VRu3 [Pm-3m] was studied in PBEsol+DMFT, where its electronic specific heat coefficient equals 13.124 mJ/(mol K²).
tetragonal Ta-Mo-Ir compound Ta3Mo2Ir [P4/mmm] was studied in r²SCAN, where its ΔE_hull equals 60 meV/atom, its cohesive energy per atom equals 7.40 eV atom⁻¹, its density of states at the Fermi energy equals 0.67 per eV per atom, its γ_band equals 9.42 mJ/(mol K²), its theoretical density equals 15.55 g/cm³ and its spin-orbit-corrected formation energy per atom equals -0.367 eV atom⁻¹.
monoclinic calcium zinc cobalt oxide (Ca3ZnCoO6) [C2/c] was studied in r²SCAN+U, where its phonon entropy S_ph(50 K) equals 8 J/(mol K), its phonon entropy S_ph(100 K) equals 43 J/(mol K), its phonon entropy S_ph(200 K) equals 134 J/(mol K), its phonon entropy S_ph(298 K) equals 213 J/(mol K), its phonon entropy S_ph(600 K) equals 383 J/(mol K) and its phonon entropy S_ph(1000 K) equals 517 J/(mol K).
tetragonal AlAg2BS4 [I-4] was studied in r²SCAN, where its density at 300 K equals 4.21 g/cm³, its B_static equals 83 GPa, its bulk modulus (0 K) equals 81 GPa, its bulk modulus (300 K) equals 79 GPa, its isobaric heat capacity at 300 K equals 169.6 J/(mol K) and its specific heat (300 K) equals 0.444 J/g·K.
a-(Zr0.57Si0.26Hf0.17)O2 was studied in r²SCAN+rVV10 (remark: a learned potential made the glass), where its vibrational entropy at 300 K equals 2.13 k_B per atom and its E_ZPE equals 77.3 meV/atom.
Within r²SCAN, tetragonal Pt-Cu-Al compound Pt2CuAl [P4/mmm] is found to have a frequency of the lowest Γ-point optical mode (negative values denote imaginary frequencies) of 97.43 cm^-1, an average linear CTE at 300 K of 9.934 ppm/K, a mode-averaged Grüneisen parameter at T = 300 K of 2.303, an isobaric heat capacity at 300 K of 96.20 J/(mol K) and an entropy at 298.15 K of 136.88 J/(mol K).
tetragonal Zr-Fe-Ir compound Zr3Fe2Ir [P4/mmm] was studied in PBEsol+DMFT, where its electronic specific heat coefficient equals 32.316 mJ/(mol K²).
Y2Ni2GaAl [Pm] was studied in r²SCAN, where its ΔE_hull equals 20 meV/atom, its cohesive energy per atom equals 4.61 eV atom⁻¹, its density of states at the Fermi energy equals 0.77 per eV per atom, its γ_band equals 10.86 mJ/(mol K²) and its theoretical density equals 6.08 g/cm³.